Simulation summary

At the r²SCAN+rVV10 level, monoclinic C14H8Cl2O2 in P2/c, monoclinic shows a stiffness matrix element C11 of 17.5 GPa, a stiffness matrix element C12 of 7.6 GPa, a stiffness matrix element C13 of 14.0 GPa, a stiffness matrix element C22 of 16.5 GPa, a stiffness matrix element C23 of 8.8 GPa and a stiffness matrix element C33 of 36.4 GPa. According to r²SCAN+SOC, tetragonal BaPtGaSn2 in I4mm, tetragonal has an average DOS within approximately ±0.2 eV of the Fermi level of 0.331 states/eV per atom. According to r²SCAN+rVV10, Sc2GeSe4 in Fd-3m has a bulk modulus of 57 GPa. According to DFT (r2SCAN), orthorhombic Y2ZnTe in Cmcm, orthorhombic has a degree of current spin polarization (negative when minority-spin dominated) of 13 %, a lowest Drude plasma frequency in any crystal direction of 1.70 eV, a maximum plasma frequency over all directions of 3.29 eV, a product of bulk resistivity and electron mean free path of 23.8 10⁻¹⁶ Ω m², a resistivity–mean free path product along the most favorable axis of 17.2 10⁻¹⁶ Ω m² and a ρ0λ along the worst transport axis of 54.0 10⁻¹⁶ Ω m². According to DFT (r2SCAN), orthorhombic CaYNi2Al4 in Amm2, orthorhombic has a Ca-3d N(EF) per eV per Ca atom of 0.39, an Y-4d N(EF) per eV per Y atom of 0.87, a Ni-3d N(EF) per eV per Ni atom of 0.32 and an Al-3p N(EF) per eV per Al atom of 0.39. At the DFT (r2SCAN) level, cubic Rb2GeF6 shows a band-gap shift per unit pressure of 108 meV/GPa, a theoretical bandgap volume deformation potential αV of -2.21 eV, a theoretical direct band gap deformation potential ∂Eg,dir/∂ln V of -2.21 eV and a bulk modulus of elasticity of 20.5 GPa. According to r²SCAN+U+rVV10, NaTl2MnCl6 in I4/m has a NN Mn–Cl separation of 2.30 Å, a NN Na–Cl separation of 2.68 Å and a NN Tl–Cl separation of 3.27 Å. According to DFT (r2SCAN), tetragonal Hf3In4 in P4/mbm, tetragonal has a Hf-5d N(EF) per eV per Hf atom of 1.11, an In-5s N(EF) per eV per In atom of 0.043 and an In-5p N(EF) per eV per In atom of 0.30.